{"formula": "InO₄V", "sg": "Pnc2", "case": "T = 600 K", "xc": "r2SCAN meta-GGA", "lattice heat conductivity [W/(m K)]": 3.0, "isotopically pure lattice thermal conductivity [W/(m K)]": 3.0, "polycrystalline lattice thermal conductivity (100 nm grain size) [W/(m K)]": 2.5, "lattice thermal diffusivity [mm²/s]": 0.89, "ρc_v [MJ/(m³ K)]": 3.33, "heat-capacity-weighted anharmonic linewidth (% of frequency)": 4.6}
{"formula": "Cu4OI2", "sg": "P-1", "xc": "r2SCAN+rVV10", "D_calc [g/cc]": 5.92, "signed distance to the hull of all other phases (positive above) [meV atom⁻¹]": 72, "cohesive energy of the solid [eV/atom]": 3.45}
{"formula": "ZrTiCr4", "sg": "F-43m", "xc": "r2SCAN meta-GGA", "N(EF) [per eV per atom]": 0.44}
{"formula": "O₆Sr₂TeZn", "sg": "C2/m", "xc": "r2SCAN meta-GGA", "electron–LO-phonon coupling constant αe": 1.86, "polaron binding energy E_pol (electron) [meV]": 108, "e⁻ polaron eff. mass [m₀]": 0.51, "effective LO phonon energy ħω_LO [meV]": 56}
{"formula": "MoSiP4", "sg": "R3m", "xc": "HSE06 with spin-orbit coupling where it matters, at 300 K", "density of states effective mass of holes calculated with the HSE06 hybrid functional [m₀]": 1.97}
{"formula": "RbK(N3)2", "sg": "I422", "xc": "r2SCAN meta-GGA", "nearest-neighbour N–N distance [angstrom]": 1.18, "minimum K–N interatomic distance [angstrom]": 3.03, "minimum Rb–N interatomic distance [angstrom]": 3.03}
{"formula": "RhSbP", "sg": "P21/c", "case": "at 600 K", "xc": "r2SCAN meta-GGA", "κph ∥ a [W/(m K)]": 12, "κL along b [W/(m K)]": 12, "lattice thermal conductivity along the c axis [W/(m K)]": 12}
{"formula": "CaCe₂N₅P", "sg": "I4/mcm", "xc": "r2SCAN meta-GGA", "energy above the convex hull [meV atom⁻¹]": 25, "cohesive energy of the solid [eV/atom]": 5.56, "D_calc [g/cc]": 5.98}
{"formula": "AgBaO₂", "sg": "P4/mmm", "xc": "r2SCAN meta-GGA", "CIE L*": 57, "a*": 19, "b* value": 28, "C*": 33}
{"formula": "glassy TaSiLaOx (Ta:Si:La = 79:12:9)", "xc": "r2SCAN+rVV10", "remark": "a learned potential made the glass", "material density [g/cc]": 6.81}
{"formula": "hexagonal BN", "case": "uniaxial strain ε = -1.5% along [1-100]", "xc": "GFN1-xTB (tight binding)", "lowest zone-centre optic mode frequency (negative when imaginary) [cm^-1]": 10.77}
{"formula": "Al₂F₁₄NiZn₂", "sg": "P-3", "xc": "r2SCAN+rVV10", "magnetization M [μB/atom]": 0.00}